{"compound": "ErRu3C", "space_group": "Pm-3m, #221", "method": "anisotropic Eliashberg theory in r2SCAN", "superconducting temperature by anisotropic Eliashberg theory in r2SCAN [K]": 0.0}